Simulation summary

Gd2SiO5 (space group Pnma, #62)
functional: r2SCAN
conventional cell volume (32 atoms): 412.2 Å³
volume per atom: 12.88 Å³

CsTlVCl6 (space group C2, #5)
functional: r²SCAN+U+rVV10
conventional cell volume (Z = 2): 571.0 Å³

CdCl2-type CoCl2 (space group R-3m, #166)
functional: MACE-MPA-0 (a learned potential that was trained on PBE), at its own relaxed structure and not DFT's
conventional cell volume (hexagonal axes, 9 atoms): 215.4 Å³

Li2In3Bi3 (space group R3m, #160)
functional: r2SCAN
conventional cell volume (hexagonal axes, Z = 3): 766.8 Å³
volume per atom: 31.95 Å³

CoO (space group R3m, #160)
functional: HISS
conventional cell volume (hexagonal axes): 71.07 Å³
number of formula units Z: 3
volume per atom: 11.85 Å³

Sc2GeO4 (space group Fd-3m, #227)
functional: PBEsol
conventional cell volume: 725.2 Å³
number of atoms in the cell: 56

Ag2Al2SO3 (space group C2, #5)
functional: PBEsol
conventional cell volume (Z = 2): 228.5 Å³

Ga2SbAs (space group P-6m2)
functional: BEEF-vdW
conventional cell volume (12 atoms): 275.8 Å³

InGa2AlO6 (space group Cm, #8)
functional: PBEsol
conventional cell volume: 221.9 Å³
number of atoms in the cell: 20

NiCu4 (space group C2/m, #12)
functional: PET-OMat-S (machine-learned potential)
conventional cell volume (10 atoms): 115.3 Å³
volume per atom: 11.53 Å³

CaPdCu4 (space group Cmmm)
functional: r2SCAN
conventional cell volume (12 atoms): 183.4 Å³

CsRhSe2 (space group R3m, #160)
functional: MACE-MPA-0 (machine-learned potential)
conventional cell volume (hexagonal axes): 318.4 Å³
number of atoms in the cell: 12

Zn3N2 (space group P-3m1, #164)
functional: optB88-vdW
conventional cell volume (Z = 1): 56.13 Å³

CsKGe2H6 (space group Pm, #6)
functional: PET-OMat-S (machine-learned potential)
conventional cell volume: 203.2 Å³
number of formula units Z: 1

Cs5Sc3Sb2Te10 (space group C2/m, #12)
functional: r²SCAN+D3
conventional cell volume (Z = 2): 1475 Å³
volume per atom: 36.87 Å³

Cs2AgSiBr5Cl (space group I4mm, #107)
functional: r2SCAN
conventional cell volume (20 atoms): 616.6 Å³
volume per atom: 30.83 Å³